Computed values

## LiNbCu4 [F-43m]
GGA-PBEsol results
isotropic Poisson ratio (VRH): 0.307
longitudinal wave speed cL in a polycrystal: 5.426 km/s
vt (polycrystal): 2.862 km/s
θD^el: 406.1 K

## ZrAuGa [F-43m]
HSE results
isotropic Poisson ratio (VRH): 0.305
longitudinal wave speed cL in a polycrystal: 4.614 km/s
vt (polycrystal): 2.446 km/s
θD^el: 297.7 K

## ZrCu3S4 [P-43m]
GGA-PBEsol results
isotropic Poisson ratio (VRH): 0.292
longitudinal wave speed cL in a polycrystal: 3.820 km/s
vt (polycrystal): 2.072 km/s
θD^el: 251.7 K

## NaCaP [F-43m, cubic]
DFT-LDA results
isotropic Poisson ratio (VRH): 0.252
longitudinal wave speed cL in a polycrystal: 5.994 km/s
vt (polycrystal): 3.451 km/s
θD^el: 393.6 K

## Cs2TlAlCl6 [Fm-3m]
HSE results
isotropic Poisson ratio (VRH): 0.329
longitudinal wave speed cL in a polycrystal: 2.851 km/s
vt (polycrystal): 1.441 km/s
θD^el: 151.6 K

## VCuCd2 [P4/mmm], on the lattice of VCuGa2
r²SCAN results
remark: doubtful
isotropic Poisson ratio (VRH): 0.369
longitudinal wave speed cL in a polycrystal: 6.105 km/s
vt (polycrystal): 2.779 km/s
θD^el: 393.0 K